Computed values

crystal & method & valence offset (film less substrate) [eV] & conduction offset (film less substrate) [eV] \\
\hline
cubic InSb(110)/wurtz-stannite AgCd$_{2}$GaS$_{4}$(100) stack & r²SCAN+rVV10 with HSE06 band edges & 1.59 & -0.549 \\
P63mc CdBr2(0001) [4H polytype] on P63/mmc MoSe2(0001) & r²SCAN+rVV10 with HSE06 band edges & -2.44 & 0.0430 \\